Crystal, Symmetry, Case, Method, Remark, Result
Ti3FeRh2, "Cmmm, No. 65", -, r²SCAN, -, density of states at the Fermi energy 0.73 per eV per atom
Nb2Si, I4/mcm, -, r²SCAN, -, "ħω_p (intraband, unscreened) 3.41 eV; smallest principal value of unscreened ħω_p 2.98 eV; lowest plasmon frequency 20.59 eV; opaque-surface solar absorptance α_sol 42 %; T_lum (film thickness 10 nm) 18 %; hyperbolic window width 0.00 eV"
Cd3TeO6, "P2_1/c, No. 14", -, r2SCAN + SOC, -, valence-band spin splitting 0.00 meV; valence-band spin-splitting strength α_v 0.00 eV Å; spin splitting of the conduction band 0.00 meV; SOC-induced spin-splitting parameter α (conduction band) 0.00 eV Å
Y3Pt3In2Sn, "Amm2, No. 38", -, r²SCAN, -, nearest-neighbour bond length d(Pt–Sn) 2.75 Å; nearest-neighbour bond length d(Pt–In) 2.79 Å; nearest-neighbour bond length d(Y–Pt) 3.01 Å
ZnTe, "F-43m, No. 216", "As_Te, under the most favorable growth conditions for the defect", r2SCAN+rVV10 with HSE06 band edges, -, defect formation energy at mid-gap -0.16 eV
Nb5Ru4Si4, "I4/m, No. 87", "V_Si⁰, silicon-rich environment", r²SCAN, -, unrelaxed formation energy E_f 4.10 eV; net magnetic moment change Δμ 0.0 μ_B
Al4Sb3As, "P-43m, No. 215", absolute temperature 600 K, r2SCAN+rVV10, -, median mean free path Λ of thermal energy carriers 200 nm; median heat-carrier speed 2.4 km/s; τ_median of heat-conducting phonons 72 ps
sillimanite (Al2SiO5), "Pnma, No. 62", "V_Al, Wyckoff position 4a (0, 0, 0)", r2SCAN with HSE06 band edges, -, FWHM at room temperature of the luminescence from electron capture by a centre of charge -2 0.84 eV
C7H2F4N2O, P21/c, -, r2SCAN + SOC, -, valence-band spin splitting 0.00 meV; valence-band spin-splitting strength α_v 0.00 eV Å; spin splitting of the conduction band 0.00 meV; SOC-induced spin-splitting parameter α (conduction band) 0.00 eV Å
Ta2CSb, "P6_3/mmc, No. 194", -, r2SCAN+SOC, -, "near-Fermi-level density of states (DOS, window half-width ≈ 0.2 eV) 0.403 states/eV per atom"
perovskite LaInO3, -, -2.25% [100] uniaxial strain, HSE06, -, calculated minimum vertical band gap 4.370 eV; strain energy E_s 3.703 meV/atom; uniaxial stress σ (positive in tension) -3.725 GPa
Na2YNpTe4, "P2/m, No. 10", -, r2SCAN+rVV10, -, volume per atom 32 Å3/atom
Ru2O5, C2/m, -, r²SCAN, -, bulk modulus B 134 GPa
BaSr2GaO4F, I4/mcm, at 600 K, r²SCAN, -, median mean free path Λ of thermal energy carriers 7.1 nm; median heat-carrier speed 2.7 km/s; τ_median of heat-conducting phonons 2.6 ps
Hf3Zr3C2N4, "P3m1, No. 156", "Ge_C (next to 6 Zr), substitution level 1/6", SevenNet-0 (machine-learned potential), -, substitution energy E_sub 2.9 eV
K4P2O6·4H2O, "Cc, No. 9", -, r²SCAN, -, bulk modulus B 34 GPa
Pt2Cu3Zn4, "C2/m, No. 12", -, r²SCAN, "metallic, and in good metals electrons carry most of the heat", B/G 3.19; v_l 4.43 km/s; shear wave velocity 2.08 km/s; Debye velocity 2.34 km/s; Debye temperature T_D 295 K; glass limit of κ_lat 0.86 W m⁻¹ K⁻¹
InMo3Se3, P63/m, electrons, r2SCAN + SOC, "The undoped crystal's own electrons and holes change the coefficient by 10 μV/K or more up to 10²⁰ per cm³ at 300 K, up to 10²⁰ at 600 K and up to 10²¹ at 900 K, and the second set's often at heavier doping and lower temperature too. Those values, of which some even have their sign reversed, hang on the overlap, and on giving electrons and holes the same relaxation time. r2SCAN can close a real gap. HSE06 gives these bands no gap", "Seebeck coefficient (1e+18 cm⁻³ doping, 600 K) 1 uV/K; Seebeck coefficient (1e+19 cm⁻³ doping, 600 K) 0 uV/K; Seebeck coefficient (1e+21 cm⁻³ doping, 600 K) -14 uV/K"
Li4SrN2, I41/amd, at 300 K, r²SCAN, -, 3rd-order/2nd-order force ratio in percent for thermal displacements with classical statistics 18; percentage of the inverse lifetime of heat-carrying phonons due to four-phonon collisions 6; coherences' conductivity κ_C as a percentage of total lattice thermal conductivity 8
Sc3CoAl3Ge2, "P-62m, No. 189", -, SevenNet-l3i5 (machine-learned potential), -, bulk modulus B 104 GPa
ScZrCoSi2, C2/m, -, PET-OMat-S (machine-learned potential), -, bulk modulus B 138 GPa
Y4GeO8, "Pnma, No. 62", absolute temperature 300 K, r²SCAN, -, lattice contribution to the thermal conductivity along a within one grain of size 100 nm 2.0 W m⁻¹ K⁻¹; lattice thermal conductivity along the b axis within a single 100 nm grain 3.4 W m⁻¹ K⁻¹; intragrain lattice thermal conductivity along c for a grain size of 100 nm 3.3 W m⁻¹ K⁻¹
tetragonal W5Si3, -, biaxially strained by -0.8% in the (110) plane, MS-B86bl, -, "near-Fermi-level density of states (DOS, window half-width ≈ 0.4 eV) 0.545 states/eV per atom"
GaCr3Te6, "P3m1, No. 156", -, r2SCAN+rVV10, -, stiffness matrix element C11 75.5 GPa; stiffness matrix element C12 34.2 GPa; stiffness matrix element C13 30.3 GPa; stiffness matrix element C33 74.6 GPa; stiffness matrix element C44 17.4 GPa; stiffness matrix element C14 -3.5 GPa